Simulation summary

Compound & Functional & Thermal expansion at 300 K (a) [ppm/K] & Thermal expansion at 300 K (b) [ppm/K] & Thermal expansion at 300 K (c) [ppm/K] & lab value \\
\hline
gamma-YPS & r2SCAN meta-GGA & -1.2 & 3.6 & 2.5 & linear thermal expansion coefficient 4 10⁻⁶/K (γ, approximate) \\